First-principles data

When K2CdPb (Cmcm) is calculated with DFT-r2SCAN, the ωLO,max is 166 cm-1.

We ran DFT-r2SCAN on Rb2LaNb2O7Cl (P4/mmm) and found that its ωLO,max is 928 cm-1.

When thallium nitrite (TlNO2) (P3_121) is calculated with DFT-r2SCAN, the ωLO,max is 1322 cm-1.

When CuSnIrS4 (Imma) is calculated with DFT-r2SCAN, the ωLO,max is 389 cm-1.

When alpha-ferric oxide (R-3c) is calculated with PBEsol+U, the ωLO,max is 619 cm-1.

We ran r²SCAN and r²SCAN+rVV10 on FeC6N6H4 (P2_1/c) and found that its ωLO,max is 3232 cm-1.

We ran DFT-r2SCAN on orthorhombic-I ZrO2 (Pbca) and found that its ωLO,max is 787 cm-1. When ZrO2 (fluorite, Fm-3m) is measured, the zone-centre LO phonon is 680 cm⁻¹.